Calculated properties

With r2SCAN, we obtain for cubic perovskite CaTiO3 a total spin moment of 0.00 μB/formula unit. Calculations on monoclinic Ca3MnRhO6 in C2/c with PBE+U yield a total magnetic moment of 0.00 μB per formula unit.